crystal  space group  system  functional  remark  result  experiment
CuMg3Cl8  C2/m  -  r2SCAN+rVV10 shifted to the HSE06 gap  -  onset of direct absorption at 1 per μm 2.78 eV; calculated onset above band gap 0.02 eV; direct absorption at 589 nm 0.00 per μm; efficiency of an ideal solar cell 0.5 μm thick by direct absorption 6.0 %  -
cubic Sc2O3  Ia-3  Si on Sc's site next to interstitial H  HSE06  -  binding energy (positive if they attract) (Fermi level at the host's own trapped hole's level) 0.16 eV; binding energy (positive if they attract) (Fermi level at mid-gap) 0.16 eV; binding energy (positive if they attract) (Fermi level at the conduction band's bottom) -0.44 eV; binding energy (positive if they attract) (between neutral defects) 3.47 eV  -
PdLi₂O₂  Immm  -  r2SCAN  -  rms displacement along one axis at 298 K (Li) 0.108 Å; rms displacement along one axis at 298 K (Pd) 0.070 Å; rms displacement along one axis at 298 K (O) 0.079 Å  -
Al₂RhRu  P4/mmm  99Ru Mössbauer spectroscopy  r2SCAN  -  isomer shift against Ru metal (Ru) -0.41 mm/s; quadrupole coupling (Ru) 0.19 mm/s; field gradient Vzz (Ru) 2.40 ×10²¹ V/m²; field gradient's asymmetry (Ru) 0.00  -
Bi₃B₅O₁₂  Pnma  F_O, 4c site (0.34, 0.25, 0.15), most favorable growth conditions for this defect  r2SCAN+rVV10 with HSE06 band edges  -  formation energy with Fermi level at valence band top (charge +1) -2.14 eV; formation energy with Fermi level at valence band top (charge 0) 1.36 eV; formation energy with Fermi level at valence band top (charge -1) 5.64 eV  -
Sr6Fe(CN2)2N3  P21212  (010) surface, ending in half a plane of N over C, N, Sr, Sr, SrN, FeN, SrN, Sr, Sr, N, C, 2 N and C, from the bulk band edges  HSE06  -  surface ionization energy 3.03 eV  -
SnS (tin monosulfide)  Imm2  -  HSE06  doubtful: it includes the strain energy of another functional's geometry  formation energy -0.36 eV per atom  SnS (Pnma): formation enthalpy -25 kcal/mol, or -0.542 eV/atom (298 K)
amorphous Ge23Sb18Se59  -  -  r2SCAN+rVV10  a learned potential made the glass  density 4.80 g/cm³  -
Rb2TlFeO4  I-4  -  r2SCAN+U shifted to the HSE06 gap  -  refractive index at 589 nm (across c) 2.09; refractive index at 589 nm (along c) 2.01  -
Sr₂CuTeO₆ (strontium copper tellurate)  I4/m  at 300 kelvin  r2SCAN  -  lattice thermal conductivity within one 100 nm grain (a) 2.4 W/(m K); lattice thermal conductivity within one 100 nm grain (b) 2.4 W/(m K); lattice thermal conductivity within one 100 nm grain (c) 1.9 W/(m K)  -
SrO₂ (strontium peroxide)  C2/c  -  r2SCAN  -  bulk modulus 70 GPa  -
AlGaPN  Pmm2  -  HSE06  doubtful  calculated band gap 0.41 eV  -
NpInI₆  C2  -  r2SCAN+rVV10  -  electron effective mass 1.70 electron masses  -
Ni–B metallic glass (64 at.% Ni and 36 at.% B)  -  -  r2SCAN  a learned potential made the glass  harmonic heat capacity (100 K) 0.224 J/(g K); harmonic heat capacity (150 K) 0.331 J/(g K); harmonic heat capacity (200 K) 0.404 J/(g K); harmonic heat capacity (250 K) 0.454 J/(g K); harmonic heat capacity (300 K) 0.488 J/(g K); harmonic heat capacity (400 K) 0.530 J/(g K)  -
Na2PdC2  P-3m1  at 300 K  r2SCAN  -  median speed (heat carriers) 4.7 km/s  -
Ga₄Pt₂NiSr  R3̄m  -  r2SCAN  -  mean Bader charge (Sr) 1.38 e; mean Bader charge (Ni) -0.12 e; mean Bader charge (Pt) -1.32 e; mean Bader charge (Ga) 0.34 e  -
Pd₁₃B₂  P1̄  (103) face  RPBE  on (103), next to Pd  barrier to splitting gaseous H2O in RPBE 0.92 eV; barrier to splitting adsorbed H2O in RPBE 1.15 eV; transition-state energy for splitting H2O in RPBE 0.917 eV; energy of H2O's fragments side by side in RPBE 0.28 eV  -
enstatite (magnesium metasilicate)  -  magnesium–silicon anti-site defect pair, charge: 0  r2SCAN  -  energy to exchange two nearby atoms 3.25 eV  -
Mo3Ba on amorphous HfO2  -  -  r2SCAN  a learned potential made the glass  work function of the parted electrode 2.470 eV; unrelaxed work of separation 2.340 J/m²  -
Al₂La₆CO  Fm3̄m  -  PET-OMAD-S (machine-learned potential)  doubtful: the cell and its end members may not have kept one structure  energy of mixing from La3AlC and La3AlO in the Pm-3m structure -47.26 meV/atom  -
TiC(100) (Fm3̄m) on top of BaTe(100) (Fm3̄m)  -  -  r2SCAN+rVV10  this method failed a lab check: work of separation  work of separation 0.57 J/m²  -
In₂Pt₄Y₃  C2/m  -  r2SCAN  -  interband ε2 (0.5 eV) 65; interband ε2 (0.75 eV) 55; interband ε2 (1 eV) 44; interband ε2 (1.25 eV) 24; interband ε2 (1.5 eV) 17; interband ε2 (2 eV) 11  -
SrBi₂Ta₂O₉(100) (Cmc2₁) on top of CuBr(100) (F4̄3m)  -  -  r2SCAN+rVV10  -  work of separation 0.80 J/m²; shortest distance across 1.94 Å; interface dipole -0.33 eV  -
Rb2AgCdCl5  Cmc21  -  r2SCAN+rVV10  -  volume 27.4 Å³ per atom  -
Cu₃SbS₄  P4̄3m  -  r2SCAN  -  nearest neighbours (Cu–S) 2.29 Å; nearest neighbours (Sb–S) 2.45 Å  -
ZnCdTeSe  R3m  -  r2SCAN+rVV10 and r2SCAN  -  strongest Raman line 153 cm-1; strongest Raman line percent of area 34; strongest Raman line efficiency 71 ×10⁻⁹ per cm per sr; total Raman efficiency 210 ×10⁻⁹ per cm per sr; mean electronic permittivity 7.12  -
IrSc₆Sb₂  P6̄2m  -  r2SCAN  -  magnon bandwidth 227 meV  -
TaₓSc₁₋ₓB₂ (x = 0.75)  P6/mmm  random mixed crystal  r2SCAN  -  mixing energy -96.6 meV/atom; interaction parameter -1.546 eV per shared site; density 10.13 g/cm³; volume above Vegard's law -1.4 %  -
Sr₆YGaB₆O₁₈  R3̄  at 300 kelvin  r2SCAN  -  lattice thermal conductivity (a) 2.1 W/(m K); lattice thermal conductivity (b) 2.1 W/(m K); lattice thermal conductivity (c) 2.4 W/(m K)  -
MoWSnS₆  Cm  +2% [010] uniaxial strain  r2SCAN+D3(BJ)  -  lowest optical phonon at the zone centre (negative if imaginary) 44.75 cm⁻¹  -
GaMn  I4₁/amd  -  r2SCAN  -  mean Bader basin volume (Mn) 12.7 Å³; mean Bader basin volume (Ga) 15.5 Å³  -
In₂Ir₃Ta  P4/mmm  -  r2SCAN  -  colour CIELAB (L*) 78; colour CIELAB (a*) 1; colour CIELAB (b*) 4; colour CIELAB (C*) 4  -